Calculated properties

- t-zirconia, shear strain of +0.75% between the [100] and [001] directions: MACE-MPA-0 (machine-learned potential) energy relative to the unstrained cell -0.009 meV/atom, shear stress -0.028 GPa
- sodium aluminium diphosphate (NaAlP₂O₇) in P2₁/c, n-type carriers: HSE06 + SOC highest power factor over relaxation time (300 K) 3.0 ×10¹⁰ W/(m K² s), highest power factor over relaxation time (600 K) 8.1 ×10¹⁰ W/(m K² s), highest power factor over relaxation time (900 K) 15 ×10¹⁰ W/(m K² s)
- CaNi₂Al₃ in Cmcm: r2SCAN bulk modulus 91 GPa
- Ti4VGa3 in I4/mcm: r2SCAN + SOC spin magnetisation 0.22 T
- GdTaB4 in P6/mmm, (10-13) surface: r2SCAN work function 3.17 eV
- 1T-hafnium diselenide in P-3m1, uniaxial [1-100] strain of +1.6%: r2SCAN+D3(BJ) lowest optical phonon at the zone centre (negative if imaginary) 102.5 cm⁻¹
- Sc₂Sn₃Br₁₂ in P2₁/m: r2SCAN+rVV10 barrier to sliding 2.65 meV/Å², barrier to sliding, at the harder gap if there are two 2.65 meV/Å²
- Mg3Nb2O8 in Cmce, Cl on O's site, site 8f at 0 0.0 0.24, in the growth that favours it most: r2SCAN with HSE06 band edges (remark: further charges may be stable) formation energy with Fermi level at valence band top (charge +1) -3.19 eV, formation energy with Fermi level at valence band top (charge 0) 1.56 eV